formula & space group & case & method & binding energy (positive if they attract) (N_O(+3) + Si_Hf(0) → N_O–Si_Hf(+3)) [eV] & binding energy (positive if they attract) (N_O(+1) + Si_Hf(0) → N_O–Si_Hf(+1)) [eV] & binding energy (positive if they attract) (N_O(-1) + Si_Hf(0) → N_O–Si_Hf(-1)) [eV] \\
\hline
polar orthorhombic hafnium(IV) oxide & #29 & Si–N complex (Si_Hf–N_O) & PBE0 & 2.35 & 1.33 & 0.38 \\